Formula	Symmetry	Theory	Remark	Result
ordered CdS$_{0.75}$Se$_{0.25}$	No. 156	GGA-PBEsol	-	unit cell volume (8 atoms) 205.0 Å³; volume per atom 25.63 Å³
Sr$_2$MnO$_3$F	No. 129	r²SCAN	not the ground state	cell volume 193.3 Å³; number of formula units Z 2
Ni$_4$GaGe$_3$	No. 146	SevenNet-l3i5 (machine-learned potential)	-	volume of the unit cell (hexagonal axes) 310.7 Å³; number of atoms in the cell 24; volume per atom 12.94 Å³
PdSe2	Pa-3	GGA-PBEsol	-	volume of the unit cell (12 atoms) 233.2 Å³; volume per atom 19.43 Å³
C$_{36}$H$_{38}$	No. 2	r²SCAN+rVV10	-	conventional cell volume 620.1 Å³; number of formula units Z 1
Ga$_2$Al$_2$PBi$_3$	No. 38	DFT-LDA	-	cell volume 443.2 Å³; number of formula units Z 2
YSI	No. 59	r²SCAN+D3(BJ)	-	unit cell volume (6 atoms) 205.4 Å³
L12 PaIr$_3$	-	r²SCAN	-	unit cell volume (4 atoms) 67.08 Å³
TaWS$_2$Se$_2$	No. 156	PBE+D3(BJ)	-	unit cell volume (Z = 1) 115.6 Å³
Sr$_2$ScAuO$_6$	No. 225	r²SCAN+D3(BJ)	-	volume of the conventional unit cell 512.5 Å³; number of formula units Z 4
Sc$_5$Si$_3$	No. 193	r²SCAN	-	cell volume V 314.4 Å³; number of atoms in the cell 16
CaZn$_5$Al$_7$	No. 44	r²SCAN	-	volume of the conventional unit cell 431.1 Å³; number of atoms in the cell 26; volume per atom 16.58 Å³
α-AgGaO2	R-3m	r²SCAN+rVV10	-	unit cell volume (hexagonal axes, 12 atoms) 142.7 Å³
KAgN$_2$O$_4$	No. 8	PBE+D3(BJ)	-	cell volume V (Z = 2) 262.9 Å³
rock-salt VH	-	r²SCAN+rVV10	-	unit cell volume (Z = 4) 59.92 Å³
HfNbC	No. 160	GGA-PBEsol	-	unit cell volume (hexagonal axes, 9 atoms) 133.2 Å³
Ba$_2$SrCd$_6$N$_6$	No. 162	PET-MAD-S 1.6 (machine-learned potential)	-	volume of the unit cell (Z = 1) 263.1 Å³
Hf2Nb2CN3	P4mm	r²SCAN	-	unit cell volume (Z = 1) 91.13 Å³
LiCaAs	No. 189	r²SCAN+rVV10	-	volume of the conventional unit cell 185.8 Å³; number of atoms in the cell 9
ordered TaW$_{0.5}$Mo$_{0.5}$Si$_4$	No. 35	GGA-PBE	-	volume of the conventional unit cell 341.5 Å³; number of atoms in the cell 24
ZrCu$_2$Ga	No. 225	HISS+SOC	-	unit cell volume 237.1 Å³; number of atoms in the cell 16; volume per atom 14.82 Å³
Mn$_2$TaS$_4$	No. 12	r²SCAN	doubtful: it relaxed to a cell whose proportions differ from the given one's by over 8%	unit cell volume 257.9 Å³; number of formula units Z 2; volume per atom 18.42 Å³
AuGeSe$_3$	No. 2	r²SCAN+rVV10	-	conventional cell volume 2258 Å³; number of formula units Z 16
ordered Ta$_{0.5}$Nb$_{0.5}$Mn	No. 123	GGA-PBEsol	-	cell volume V (4 atoms) 55.46 Å³
Nb	-	r²SCAN	-	volume of the conventional unit cell 35.99 Å³; number of atoms in the cell 2
Ru$_3$GaGe$_2$	No. 187	PET-OMAD-S (machine-learned potential)	-	volume of the conventional unit cell (Z = 1) 98.06 Å³
CoP$_2$	No. 14	r²SCAN-L	-	unit cell volume (12 atoms) 157.9 Å³
CaInSn	No. 194	GGA-PBEsol	-	unit cell volume (6 atoms) 156.0 Å³
LiGaS$_2$	No. 122	rev-vdW-DF2	-	cell volume V (Z = 4) 322.6 Å³; volume per atom 20.16 Å³
paramontroseite VO2	Pnma	GGA-PBEsol	-	unit-cell volume (12 atoms) 125.0 Å³; volume per atom 10.42 Å³
Hf$_3$C$_2$	No. 166	TM	-	cell volume V (hexagonal axes, 15 atoms) 219.3 Å³
A15 V3Ga	Pm-3n	HISS	-	conventional cell volume 105.0 Å³; number of formula units Z 2; volume per atom 13.12 Å³